GGA-PBEsol predicts that Al2La2Sc (Cmmm) has a unit cell volume of 260.5 Å³ and a number of atoms in the cell of 10.
r2SCAN+rVV10 gives AlF2NSeSi (Cc) a cell volume V (48 atoms) of 716.6 Å³.
GGA-PBE gives HfSe4Sn (Cmmm) a unit cell volume of 332.7 Å³, a number of atoms in the cell of 12 and a volume per atom of 27.73 Å³.
r2SCAN+SOC gives LiZrSe2 (P-3m1) a unit-cell volume of 80.91 Å³ and a number of formula units Z of 1.
r2SCAN meta-GGA gives SSeSiZr2 (P4/nmm) a unit cell volume of 190.3 Å³, a number of atoms in the cell of 10 and a volume per atom of 19.03 Å³.
PBEsol+U gives InGaV2O8 (C2/m) a unit cell volume of 300.2 Å³ and a number of formula units Z of 2.
r2SCAN+rVV10 gives AgO8RhS2 (C2/m) a unit cell volume of 289.2 Å³ and a number of atoms in the cell of 24.
LAK predicts that BaO6Ru2Sr (P4/mmm) has a unit-cell volume of 130.5 Å³ and a number of formula units Z of 1.
r2SCAN+rVV10 gives F8Hg3O2Ta2 (P-1) a conventional cell volume of 243.5 Å³ and a number of formula units Z of 1.
HSE06 hybrid DFT predicts that Al6AsNP4 (P3m1) has a conventional cell volume (12 atoms) of 229.2 Å³.
rev-vdW-DF2 predicts that Au2Ba3Br2O4 (I4/mmm) has a unit cell volume (22 atoms) of 454.7 Å³.
r2SCAN+rVV10 predicts that Cu3GeSe4 (I-42m) has a conventional cell volume (Z = 2) of 332.3 Å³.
r2SCAN meta-GGA predicts that CuHfIr (Cmcm) has a cell volume V of 192.7 Å³, a number of atoms in the cell of 12 and a volume per atom of 16.06 Å³.
r2SCAN+rVV10 predicts that Na(NH3)I (P21/m) has a volume of the conventional unit cell (12 atoms) of 202.4 Å³.
MACE-MPA-0 (machine-learned potential) predicts that FeCu5Pt2 (I4/mmm) (remark: not the ground state) has a conventional cell volume of 209.5 Å³ and a number of atoms in the cell of 16.
r2SCAN meta-GGA predicts that β-SiZr (Cmcm) has a unit cell volume of 141.0 Å³ and a number of formula units Z of 4.
r2SCAN meta-GGA gives Bi2O3 (I-43d) a unit cell volume of 874.4 Å³ and a number of atoms in the cell of 40.
MACE-MPA-0 (machine-learned potential) predicts that Co3Sn2 (P4/mmm) has a volume of the conventional unit cell of 144.1 Å³ and a number of atoms in the cell of 10.
GFN1-xTB (tight binding) gives Co2NiPdSi8 (C2/m) a unit cell volume (Z = 2) of 352.7 Å³.
LAK predicts that PPtSc (F-43m) has a volume of the unit cell of 222.4 Å³ and a number of atoms in the cell of 12.
MACE-MPA-0 (machine-learned potential) predicts that AgLaO (P4/nmm) has a cell volume of 127.7 Å³, a number of atoms in the cell of 6 and a volume per atom of 21.29 Å³.
GGA-PBE gives AlBGa2P4 (Pm) a volume of the unit cell (8 atoms) of 147.1 Å³ and a volume per atom of 18.39 Å³.
r2SCAN meta-GGA gives MoN2Ti (P63/mmc) a cell volume V of 77.84 Å³, a number of formula units Z of 2 and a volume per atom of 9.730 Å³.
GGA-PBEsol gives CaF4Sr (P4/mmm) a cell volume V (18 atoms) of 262.4 Å³.